crystal	space group	case	theory	remark	heat of solution from its element [eV]
yttrium dodecaboride	No. 225	dilute vanadium-for-yttrium substitution	r²SCAN	with a chemical potential of -3.45 eV for the replaced atom	0.48